{"compound": "Ca4MgNbO6", "space_group": "C2/m", "method": "r2SCAN meta-GGA", "volume of the unit cell (Z = 2) [Å³]": 301.9}
{"compound": "Ag2Rh2O7", "space_group": "Fd-3m", "method": "SCAN", "volume of the unit cell [Å³]": 997.0, "number of atoms in the cell": 88}
{"compound": "rhombohedral BaPdCuSi", "space_group": "R3m, No. 160", "method": "r2SCAN+SOC", "volume of the unit cell (hexagonal axes) [Å³]": 265.8, "number of formula units Z": 3}
{"compound": "monoclinic Ti3S4Te2", "space_group": "C2/m, No. 12", "method": "vdW-DF3-opt1", "volume of the unit cell [Å³]": 399.5, "number of formula units Z": 2, "volume per atom [Å³]": 22.19}
{"compound": "rhombohedral Bi2LaFeO6", "space_group": "R3, No. 146", "method": "PET-OMat-S (machine-learned potential)", "volume of the unit cell (hexagonal axes) [Å³]": 461.4, "number of atoms in the cell": 30}
{"compound": "monoclinic Zn2MoO4(SeO3)", "space_group": "P2_1, No. 4", "method": "PBE+D3", "remark": "D3 may have made this false", "volume of the unit cell (22 atoms) [Å³]": 310.6, "volume per atom [Å³]": 14.12}
{"compound": "hexagonal ErNi2Al3", "space_group": "P6/mmm, No. 191", "method": "r2SCAN meta-GGA", "volume of the unit cell [Å³]": 277.7, "number of atoms in the cell": 18}
{"compound": "ThCr2Si2-type SrCo2Si2", "method": "PET-OMat-S (machine-learned potential)", "volume of the unit cell (10 atoms) [Å³]": 167.0, "volume per atom [Å³]": 16.70}
{"compound": "USnS", "space_group": "P4/nmm", "method": "HSEsol", "volume of the unit cell (Z = 2) [Å³]": 133.9, "volume per atom [Å³]": 22.31}
{"compound": "monoclinic SnSSe", "space_group": "C2/m, No. 12", "method": "PBE+D3(BJ)", "volume of the unit cell [Å³]": 289.0, "number of atoms in the cell": 12}
{"compound": "rhombohedral ZnHfO3", "space_group": "R3c, No. 161", "method": "DFT (PBE)", "volume of the unit cell (hexagonal axes, Z = 6) [Å³]": 355.7}
{"compound": "orthorhombic lead bismuth oxybromide (PbBiO2Br)", "space_group": "Cmcm, No. 63", "method": "r2SCAN+rVV10", "volume of the unit cell (Z = 4) [Å³]": 406.8, "volume per atom [Å³]": 20.34}
{"compound": "hexagonal BaRu", "space_group": "P6_3/mmc, No. 194", "method": "TM", "volume of the unit cell (Z = 2) [Å³]": 116.8, "volume per atom [Å³]": 29.20}
{"compound": "orthorhombic TiSnO4", "space_group": "Cmm2, No. 35", "method": "r2SCAN meta-GGA", "volume of the unit cell [Å³]": 135.6, "number of atoms in the cell": 12, "volume per atom [Å³]": 11.30}
{"compound": "hexagonal SiGe", "space_group": "P6_3/mmc, No. 194", "method": "DFT (PBEsol)", "volume of the unit cell [Å³]": 70.96, "number of atoms in the cell": 4, "volume per atom [Å³]": 17.74}
{"compound": "Ca4NiGa", "space_group": "C2/c", "method": "r2SCAN meta-GGA", "volume of the unit cell [Å³]": 698.2, "number of formula units Z": 4}